We ran MACE-MPA-0 (machine-learned potential) on Fe3Co2Ga [C2/m] and found that its volume of the unit cell (Z = 2) is 143.6 Å³.
When LiCa5Hg5Sn [Imm2, orthorhombic] is calculated with HSE06 hybrid DFT, the volume of the unit cell is 629.1 Å³ and the number of atoms in the cell is 24.
We ran MACE-MPA-0 (machine-learned potential) on InAlSb2 [P-4m2, tetragonal] and found that its volume of the unit cell (4 atoms) is 131.3 Å³.
We ran r²SCAN+rVV10 on Cs2Po [P4/nmm, tetragonal] and found that its volume of the unit cell (Z = 2) is 329.1 Å³ and its volume per atom is 54.85 Å³.
We ran SevenNet-0 (machine-learned potential) on ScInGa2O6 [R3, rhombohedral] and found that its volume of the unit cell (hexagonal axes) is 338.5 Å³ and its number of formula units Z is 3.
We ran HSE06+D3 on Rh(CO2)(CO3) [P3] and found that its volume of the unit cell is 644.2 Å³ and its number of formula units Z is 6.
We ran r2SCAN meta-GGA on Si2O4Se [R-3m, rhombohedral] and found that its volume of the unit cell (hexagonal axes, Z = 18) is 2347 Å³.
When Sn3Si3N8 [P-6, hexagonal] is calculated with vdW-DF2, the volume of the unit cell (14 atoms) is 200.5 Å³ and the volume per atom is 14.32 Å³.
We ran r²SCAN+SOC on PtAl5 [P-3m1] and found that its volume of the unit cell (Z = 1) is 94.11 Å³.
When NaCuTa2N4 [P-3m1] is calculated with r²SCANh, the volume of the unit cell (Z = 1) is 96.72 Å³ and the volume per atom is 12.09 Å³.
When HfTa2NbC4 [Pmmm] is calculated with SG4, the volume of the unit cell is 89.72 Å³, the number of formula units Z is 1 and the volume per atom is 11.21 Å³.
We ran PBE0 on LiFeF4 [Cmmm, orthorhombic] and found that its volume of the unit cell (12 atoms) is 132.9 Å³.
When ThTl2F6 [P-62m, hexagonal] is calculated with SCAN+rVV10, the volume of the unit cell is 152.7 Å³, the number of formula units Z is 1 and the volume per atom is 16.97 Å³.
When TaV3Ga2C2 [P3m1] is calculated with r2SCAN meta-GGA, the volume of the unit cell is 99.60 Å³ and the number of formula units Z is 1.
When zinc-blende BeTe is calculated with r2SCAN meta-GGA, the volume of the unit cell (Z = 4) is 181.0 Å³ and the volume per atom is 22.63 Å³.
We ran DFT (PBE) on Fe [Fm-3m, cubic] (remark: doubtful) and found that its volume of the unit cell is 40.89 Å³ and its number of atoms in the cell is 4.